Calculated properties

compound  space group  case  functional  result
CsNb(PO4)2  C2/m  -  r2SCAN  number of 5p electrons per cesium atom in filled states 6.0; occupied Cs 5p band center relative to the valence band maximum -5.18 eV; number of 4d electrons per niobium atom in filled states 2.5; occupied Nb 4d band center relative to the valence band maximum -4.73 eV; number of 3p electrons per phosphorus atom in filled states 1.0; occupied P 3p band center relative to the valence band maximum -4.90 eV
Gd4Zr3O12  P-1  -  r2SCAN  calculated volume deformation potential of the minimum direct band gap 0.91 eV; slope of ln(magnetic moment) vs. ln(volume) 0.02; K 164 GPa
Rb3TeF  Pm-3m  +3% biaxial strain parallel to (001), zero out-of-plane strain  LDA  lowest ω_opt(Γ) (< 0 if imaginary) 43.84 1/cm
SrPdAuSi2  I-4m2  -  r2SCAN  bulk modulus B0 101 GPa
Hf2FeAl3  P63/mmc  -  r2SCAN  average Bader charge of Hf 1.07 e; average Bader charge of Fe -1.83 e; average Bader charge of Al -0.10 e
Ni4Rh7Ir  P-1  -  r2SCAN  average volume per atom 12.9 Å³ per atom
Sr2Ge3O8  C2/m  -  r2SCAN  density ρ 5.27 g/cm³
CuSc7In6Se14  R3  -  a learned potential, harmonic, on a structure that the potential relaxed and DFT didn't  lowest Γ-point optical phonon frequency from a machine-learned potential (negative if imaginary) 39 1/cm; highest Γ-point phonon frequency without LO-TO splitting (machine-learning potential) 287 1/cm; lowest vibrational wavenumber among modes that double the unit cell (machine-learned force field, negative when imaginary) 29 1/cm; largest imaginary phonon frequency from a machine-learning potential (given as negative, 0 if none) 0 1/cm; upper limit of the phonon spectrum predicted by an ML potential 307 1/cm; average phonon frequency from a machine-learning interatomic potential 132 1/cm
Ba2Au3Sn5  C2/c  -  r2SCAN  average Bader charge of Ba 1.31 e; average Bader charge of Au -1.01 e; average Bader charge of Sn 0.08 e
NdPdP  P63/mmc  -  r2SCAN  bulk modulus B0 117 GPa
ordered W0.75Mo0.25Fe2  P3m1  -  r2SCAN  calculated electronic band gap Eg with SOC included 0.00 eV
Cs2PdC2  P-3m1  mobile holes (h⁺)  HSE06+SOC  Seebeck coefficient at 900 K and a carrier concentration of 1e+18 cm⁻³ 788 uV/K; Seebeck coefficient at 900 K and a carrier concentration of 1e+19 cm⁻³ 590 uV/K; Seebeck coefficient at 900 K and a carrier concentration of 1e+20 cm⁻³ 391 uV/K; Seebeck coefficient at 900 K and a carrier concentration of 1e+21 cm⁻³ 194 uV/K